Computed values

Crystal & Symmetry & Method & Result \\
\hline
Y$_{2}$MgNiO$_{6}$ & P2$_{1}$/c & r2SCAN+U & V$_{zz}$(Ni) 1.07 ×10²¹ V/m²; quadrupole asymmetry parameter for nickel 0.10; magnitude of the Ni quadrupole coupling constant 4.18 MHz; highest-frequency Ni NQR line 2.09 MHz \\
Sr$_{3}$V$_{2}$H$_{2}$O$_{5}$ & Immm & DFT (r2SCAN) & V$_{zz}$(V) -2.94 ×10²¹ V/m²; quadrupole asymmetry parameter for vanadium 0.09; magnitude of the V quadrupole coupling constant 3.70 MHz; highest-frequency V NQR line 0.793 MHz; V$_{zz}$(H) 1.03 ×10²¹ V/m²; quadrupole asymmetry parameter for hydrogen 0.02 \\
PdAg$_{5}$Zn$_{6}$ & Immm & DFT (r2SCAN) & V$_{zz}$(Pd) 0.74 ×10²¹ V/m²; quadrupole asymmetry parameter for palladium 0.96; magnitude of the Pd quadrupole coupling constant 11.8 MHz; highest-frequency Pd NQR line 3.15 MHz \\
CaAu$_{2}$Ga & P6$_{3}$/mmc & DFT (r2SCAN) & V$_{zz}$(Ca) -0.85 ×10²¹ V/m²; quadrupole asymmetry parameter for calcium 0.00; magnitude of the Ca quadrupole coupling constant 0.837 MHz; highest-frequency Ca NQR line 0.179 MHz; V$_{zz}$(Ga) 9.63 ×10²¹ V/m²; quadrupole asymmetry parameter for gallium 0.00 \\
NiIr$_{2}$Ga$_{3}$ & P4/mmm & DFT (r2SCAN) & V$_{zz}$(Ni) -2.84 ×10²¹ V/m²; quadrupole asymmetry parameter for nickel 0.00; magnitude of the Ni quadrupole coupling constant 11.1 MHz; highest-frequency Ni NQR line 5.57 MHz \\
C$_{6}$H$_{8}$CuIN$_{2}$ & P2$_{1}$/c & r2SCAN+rVV10 & V$_{zz}$(Cu) 5.75 ×10²¹ V/m²; quadrupole asymmetry parameter for copper 0.83; magnitude of the Cu quadrupole coupling constant 30.6 MHz; highest-frequency Cu NQR line 16.9 MHz; V$_{zz}$(I) 26.5 ×10²¹ V/m²; quadrupole asymmetry parameter for iodine 0.43 \\
Ta$_{2}$S$_{3}$ & P6$_{3}$22 & DFT (r2SCAN) & V$_{zz}$(S) 2.01 ×10²¹ V/m²; quadrupole asymmetry parameter for sulfur 0.38; magnitude of the S quadrupole coupling constant 3.38 MHz; highest-frequency S NQR line 1.73 MHz \\
AgTaS$_{3}$ & Pnma & DFT (r2SCAN) & V$_{zz}$(Ag) -8.19 ×10²¹ V/m²; quadrupole asymmetry parameter for silver 0.20; V$_{zz}$(Ta) -16.7 ×10²¹ V/m²; quadrupole asymmetry parameter for tantalum 0.36; magnitude of the Ta quadrupole coupling constant 1283 MHz; highest-frequency Ta NQR line 271 MHz \\
KCuHg$_{2}$Cl$_{8}$ & P$\bar{1}$ & r2SCAN+rVV10 & V$_{zz}$(K) -2.76 ×10²¹ V/m²; quadrupole asymmetry parameter for potassium 0.25; magnitude of the K quadrupole coupling constant 4.02 MHz; highest-frequency K NQR line 2.03 MHz; V$_{zz}$(Cu) -16.8 ×10²¹ V/m²; quadrupole asymmetry parameter for copper 0.02 \\
Cu$_{2}$MgTiSe$_{4}$ & I$\bar{4}$2m & DFT (r2SCAN) & V$_{zz}$(Se) 3.00 ×10²¹ V/m²; quadrupole asymmetry parameter for selenium 0.98 \\
YCu$_{2}$Zn$_{10}$ & Fmmm & DFT (r2SCAN) & V$_{zz}$(Y) -2.52 ×10²¹ V/m²; quadrupole asymmetry parameter for yttrium 0.52; V$_{zz}$(Cu) -1.28 ×10²¹ V/m²; quadrupole asymmetry parameter for copper 0.68; magnitude of the Cu quadrupole coupling constant 6.80 MHz; highest-frequency Cu NQR line 3.66 MHz \\
Y2Mg2Cu & Ibam & DFT (r2SCAN) & V$_{zz}$(Cu) 2.75 ×10²¹ V/m²; quadrupole asymmetry parameter for copper 0.31; magnitude of the Cu quadrupole coupling constant 14.6 MHz; highest-frequency Cu NQR line 7.43 MHz \\